DFT results

Ga5PtMg (space group P4/mmm) / DFT-r2SCAN / shear modulus: 13.3 GPa / Young's modulus: 38.0 GPa / Poisson's ratio: 0.42 / mass density: 7.66 g/cm³ / B: 83.3 GPa / universal anisotropy index (5G_V/GR + KV/KR − 6): 2.3